With DFT-r2SCAN, we obtain for Y3AlSi3 (space group Cmcm, orthorhombic) a density of states at the Fermi level of 0.46 per eV per atom.